Simulation summary

* monoclinic CaBaGeO₄ [P2₁/m], conduction-band electrons: r²SCAN+SOC peak τ-scaled power factor σS²/τ at 300 K 2.8 ×10¹⁰ W/(m K² s), peak τ-scaled power factor σS²/τ at 600 K 7.7 ×10¹⁰ W/(m K² s), peak τ-scaled power factor σS²/τ at 900 K 14 ×10¹⁰ W/(m K² s)
* rhombohedral BaSrSe₂O₆ [R3̄], conduction-band electrons: r²SCAN+SOC peak τ-scaled power factor σS²/τ at 300 K 22 ×10¹⁰ W/(m K² s), peak τ-scaled power factor σS²/τ at 600 K 36 ×10¹⁰ W/(m K² s), peak τ-scaled power factor σS²/τ at 900 K 41 ×10¹⁰ W/(m K² s)
* LiHoS2 [R-3m], electrons: r²SCAN+SOC peak τ-scaled power factor σS²/τ at 300 K 12 ×10¹⁰ W/(m K² s), peak τ-scaled power factor σS²/τ at 600 K 32 ×10¹⁰ W/(m K² s), peak τ-scaled power factor σS²/τ at 900 K 57 ×10¹⁰ W/(m K² s)
* tetragonal Cu₂Bi₂O₂SeS [P4mm], conduction-band electrons: r²SCAN+SOC (remark: The undoped crystal's own electrons and holes change the coefficient by 10 μV/K or more up to 10¹⁹ per cm³ at 600 K and up to 10¹⁹ at 900 K, and the second set's often at heavier doping and lower temperature too. Those values hang on the gap, and on giving electrons and holes the same relaxation time. r2SCAN usually makes a gap too narrow. HSE06 gives these bands a gap of 0.82 eV) peak τ-scaled power factor σS²/τ at 300 K 8.7 ×10¹⁰ W/(m K² s), peak τ-scaled power factor σS²/τ at 600 K 29 ×10¹⁰ W/(m K² s), peak τ-scaled power factor σS²/τ at 900 K 51 ×10¹⁰ W/(m K² s)
* tetragonal Cd₂GeSiAs₄ [I4̄], holes: HSE06+SOC peak τ-scaled power factor σS²/τ at 300 K 8.2 ×10¹⁰ W/(m K² s), peak τ-scaled power factor σS²/τ at 600 K 28 ×10¹⁰ W/(m K² s), peak τ-scaled power factor σS²/τ at 900 K 50 ×10¹⁰ W/(m K² s)
* monoclinic ScCuCaTe₃ [P2₁/m], conduction-band electrons: HSE06+SOC peak τ-scaled power factor σS²/τ at 300 K 5.8 ×10¹⁰ W/(m K² s), peak τ-scaled power factor σS²/τ at 600 K 11 ×10¹⁰ W/(m K² s), peak τ-scaled power factor σS²/τ at 900 K 17 ×10¹⁰ W/(m K² s)
* HgIn4As4Se [R3m], electrons: HSE06+SOC peak τ-scaled power factor σS²/τ at 300 K 0.56 ×10¹⁰ W/(m K² s), peak τ-scaled power factor σS²/τ at 600 K 1.6 ×10¹⁰ W/(m K² s), peak τ-scaled power factor σS²/τ at 900 K 3.3 ×10¹⁰ W/(m K² s)
* velikite (SnHgCu₂S₄), holes: r²SCAN+SOC (remark: The undoped crystal's own electrons and holes change the coefficient by 10 μV/K or more up to 10¹⁹ per cm³ at 300 K, up to 10²⁰ at 600 K and up to 10²⁰ at 900 K, and the second set's often at heavier doping and lower temperature too. Those values, of which some even have their sign reversed, hang on the gap, and on giving electrons and holes the same relaxation time. r2SCAN usually makes a gap too narrow. HSE06 gives these bands a gap of 0.70 eV) peak τ-scaled power factor σS²/τ at 300 K 14 ×10¹⁰ W/(m K² s), peak τ-scaled power factor σS²/τ at 600 K 40 ×10¹⁰ W/(m K² s), peak τ-scaled power factor σS²/τ at 900 K 64 ×10¹⁰ W/(m K² s)
* orthorhombic La₂BaO₄ [Cmcm], holes: HSE06+SOC peak τ-scaled power factor σS²/τ at 300 K 27 ×10¹⁰ W/(m K² s), peak τ-scaled power factor σS²/τ at 600 K 38 ×10¹⁰ W/(m K² s), peak τ-scaled power factor σS²/τ at 900 K 39 ×10¹⁰ W/(m K² s)
* Cs2CeCl6 [P-3m1], holes: HSE06+SOC peak τ-scaled power factor σS²/τ at 300 K 12 ×10¹⁰ W/(m K² s), peak τ-scaled power factor σS²/τ at 600 K 16 ×10¹⁰ W/(m K² s), peak τ-scaled power factor σS²/τ at 900 K 18 ×10¹⁰ W/(m K² s)
* Li5ReN4 [Pmmn], holes: r²SCAN+SOC peak τ-scaled power factor σS²/τ at 300 K 19 ×10¹⁰ W/(m K² s), peak τ-scaled power factor σS²/τ at 600 K 32 ×10¹⁰ W/(m K² s), peak τ-scaled power factor σS²/τ at 900 K 35 ×10¹⁰ W/(m K² s)
* monoclinic silver antimony disulfide [C2/c], conduction-band electrons: r²SCAN+SOC peak τ-scaled power factor σS²/τ at 300 K 8.0 ×10¹⁰ W/(m K² s), peak τ-scaled power factor σS²/τ at 600 K 16 ×10¹⁰ W/(m K² s), peak τ-scaled power factor σS²/τ at 900 K 22 ×10¹⁰ W/(m K² s)
* trigonal Sm₂O₂CN₂ [P3̄m1], holes: r²SCAN+SOC peak τ-scaled power factor σS²/τ at 300 K 18 ×10¹⁰ W/(m K² s), peak τ-scaled power factor σS²/τ at 600 K 42 ×10¹⁰ W/(m K² s), peak τ-scaled power factor σS²/τ at 900 K 54 ×10¹⁰ W/(m K² s)
* zircon-type tantalum orthoborate, holes: HSE06+SOC peak τ-scaled power factor σS²/τ at 300 K 9.6 ×10¹⁰ W/(m K² s), peak τ-scaled power factor σS²/τ at 600 K 24 ×10¹⁰ W/(m K² s), peak τ-scaled power factor σS²/τ at 900 K 43 ×10¹⁰ W/(m K² s)
* orthorhombic ZrGeTeSe₃ [Cmc2₁], holes: HSE06+SOC peak τ-scaled power factor σS²/τ at 300 K 3.1 ×10¹⁰ W/(m K² s), peak τ-scaled power factor σS²/τ at 600 K 8.3 ×10¹⁰ W/(m K² s), peak τ-scaled power factor σS²/τ at 900 K 14 ×10¹⁰ W/(m K² s)
* orthorhombic Ga₄SrBaO₈ [Imm2], conduction-band electrons: r²SCAN+SOC peak τ-scaled power factor σS²/τ at 300 K 2.5 ×10¹⁰ W/(m K² s), peak τ-scaled power factor σS²/τ at 600 K 7.0 ×10¹⁰ W/(m K² s), peak τ-scaled power factor σS²/τ at 900 K 13 ×10¹⁰ W/(m K² s)
* scrutinyite (lead(IV) oxide), holes: r²SCAN+SOC (remark: The undoped crystal's own electrons and holes change the coefficient by 10 μV/K or more up to 10²¹ per cm³ at 300 K, up to 10²¹ at 600 K and up to 10²¹ at 900 K, and the second set's often at heavier doping and lower temperature too. Those values, of which some even have their sign reversed, hang on the overlap, and on giving electrons and holes the same relaxation time. r2SCAN can close a real gap) peak τ-scaled power factor σS²/τ at 300 K 17 ×10¹⁰ W/(m K² s), peak τ-scaled power factor σS²/τ at 600 K 8.5 ×10¹⁰ W/(m K² s), peak τ-scaled power factor σS²/τ at 900 K 0.48 ×10¹⁰ W/(m K² s)
* Zn2Sn2SbP3 [C2], electrons: HSE06+SOC (S²σ/τ)_max at T = 300 K subject to abs(S) ≥ 100 μV/K 1.4 ×10¹⁰ W/(m K² s), (S²σ/τ)_max at T = 600 K subject to abs(S) ≥ 100 μV/K 26 ×10¹⁰ W/(m K² s)
* HfS3 [P21/m], electrons: r²SCAN+SOC peak τ-scaled power factor σS²/τ at 300 K 9.8 ×10¹⁰ W/(m K² s), peak τ-scaled power factor σS²/τ at 600 K 30 ×10¹⁰ W/(m K² s), peak τ-scaled power factor σS²/τ at 900 K 59 ×10¹⁰ W/(m K² s)
* orthorhombic AlTaO₄ (aluminium tantalate) [Pnc2], conduction-band electrons: HSE06+SOC peak τ-scaled power factor σS²/τ at 300 K 17 ×10¹⁰ W/(m K² s), peak τ-scaled power factor σS²/τ at 600 K 21 ×10¹⁰ W/(m K² s), peak τ-scaled power factor σS²/τ at 900 K 21 ×10¹⁰ W/(m K² s)
* triclinic Tl₃SbS₄ [P1̄], holes: r²SCAN+SOC peak τ-scaled power factor σS²/τ at 300 K 12 ×10¹⁰ W/(m K² s), peak τ-scaled power factor σS²/τ at 600 K 20 ×10¹⁰ W/(m K² s), peak τ-scaled power factor σS²/τ at 900 K 24 ×10¹⁰ W/(m K² s)
* tetragonal LaHO (lanthanum hydride oxide) [P4/nmm], conduction-band electrons: HSE06+SOC (S²σ/τ)_max at T = 300 K subject to abs(S) ≥ 100 μV/K 3.2 ×10¹⁰ W/(m K² s), (S²σ/τ)_max at T = 600 K subject to abs(S) ≥ 100 μV/K 9.1 ×10¹⁰ W/(m K² s)
* Ag6SiO4(SeO4) [I41/amd], holes: r²SCAN+SOC (remark: The undoped crystal's own electrons and holes change the coefficient by 10 μV/K or more up to 10²⁰ per cm³ at 300 K, up to 10²⁰ at 600 K and up to 10²¹ at 900 K, and the second set's often at heavier doping and lower temperature too. Those values, of which some even have their sign reversed, hang on the gap, and on giving electrons and holes the same relaxation time. r2SCAN can close a real gap. HSE06 gives these bands a gap of 0.81 eV) peak τ-scaled power factor σS²/τ at 300 K 4.1 ×10¹⁰ W/(m K² s), peak τ-scaled power factor σS²/τ at 600 K 6.4 ×10¹⁰ W/(m K² s), peak τ-scaled power factor σS²/τ at 900 K 4.7 ×10¹⁰ W/(m K² s)
* 4M-yttrium selenide fluoride, conduction-band electrons: r²SCAN+SOC peak τ-scaled power factor σS²/τ at 300 K 13 ×10¹⁰ W/(m K² s), peak τ-scaled power factor σS²/τ at 600 K 24 ×10¹⁰ W/(m K² s), peak τ-scaled power factor σS²/τ at 900 K 30 ×10¹⁰ W/(m K² s)
* GaTiSbO6 [P42nm], electrons: HSE06+SOC (S²σ/τ)_max at T = 600 K subject to abs(S) ≥ 100 μV/K 15 ×10¹⁰ W/(m K² s)
* tetragonal ZnSrAsF [P4/nmm], holes: HSE06+SOC peak τ-scaled power factor σS²/τ at 300 K 16 ×10¹⁰ W/(m K² s), peak τ-scaled power factor σS²/τ at 600 K 44 ×10¹⁰ W/(m K² s), peak τ-scaled power factor σS²/τ at 900 K 70 ×10¹⁰ W/(m K² s)
* Al2Se2S [Imm2], electrons: HSE06+SOC peak τ-scaled power factor σS²/τ at 300 K 7.0 ×10¹⁰ W/(m K² s), peak τ-scaled power factor σS²/τ at 600 K 24 ×10¹⁰ W/(m K² s), peak τ-scaled power factor σS²/τ at 900 K 47 ×10¹⁰ W/(m K² s)
* orthorhombic CoPS (cobalt phosphosulphide) [Pbca], conduction-band electrons: r²SCAN+SOC (remark: The undoped crystal's own electrons and holes change the coefficient by 10 μV/K or more up to 10¹⁸ per cm³ at 900 K, and the second set's often at heavier doping and lower temperature too. Those values hang on the gap, and on giving electrons and holes the same relaxation time. r2SCAN usually makes a gap too narrow. HSE06 gives these bands a gap of 1.88 eV) peak τ-scaled power factor σS²/τ at 300 K 21 ×10¹⁰ W/(m K² s), peak τ-scaled power factor σS²/τ at 600 K 51 ×10¹⁰ W/(m K² s), peak τ-scaled power factor σS²/τ at 900 K 66 ×10¹⁰ W/(m K² s)
* TiSn3O8 [Immm], electrons: HSE06+SOC peak τ-scaled power factor σS²/τ at 300 K 7.8 ×10¹⁰ W/(m K² s), peak τ-scaled power factor σS²/τ at 600 K 21 ×10¹⁰ W/(m K² s), peak τ-scaled power factor σS²/τ at 900 K 30 ×10¹⁰ W/(m K² s)
* trigonal Al₂Mg₂Se₅ [P3̄m1], holes: HSE06+SOC (S²σ/τ)_max at T = 300 K subject to abs(S) ≥ 100 μV/K 2.5 ×10¹⁰ W/(m K² s)
* ZnGa2O4 [Imma], electrons: HSE06+SOC peak τ-scaled power factor σS²/τ at 300 K 2.1 ×10¹⁰ W/(m K² s), peak τ-scaled power factor σS²/τ at 600 K 5.9 ×10¹⁰ W/(m K² s), peak τ-scaled power factor σS²/τ at 900 K 11 ×10¹⁰ W/(m K² s)
* monoclinic SnP₄ [P2₁/c], holes: r²SCAN+SOC (remark: The undoped crystal's own electrons and holes change the coefficient by 10 μV/K or more up to 10²⁰ per cm³ at 300 K, up to 10²⁰ at 600 K and up to 10²¹ at 900 K, and the second set's often at heavier doping and lower temperature too. Those values, of which some even have their sign reversed, hang on the overlap, and on giving electrons and holes the same relaxation time. r2SCAN can close a real gap. HSE06 gives these bands no gap) peak τ-scaled power factor σS²/τ at 300 K 5.7 ×10¹⁰ W/(m K² s), peak τ-scaled power factor σS²/τ at 600 K 16 ×10¹⁰ W/(m K² s), peak τ-scaled power factor σS²/τ at 900 K 21 ×10¹⁰ W/(m K² s)